Calculated properties

We ran PET-OMAD-S (machine-learned potential) on Al6Nb3Pt6Ti (Pmm2) and found that its unit cell volume is 245.9 Å³ and its number of atoms in the cell is 16.
When CrScW4 (Cm) is calculated with r2SCAN+rVV10, the unit cell volume (12 atoms) is 188.1 Å³.
We ran r2SCAN on Cs2KAl3Bi3H3 (R3) and found that its unit cell volume (hexagonal axes) is 1051 Å³ and its number of formula units Z is 3.
When C6H8N2 (P21/c) is calculated with HSE06+D3, the unit cell volume (Z = 2) is 284.8 Å³.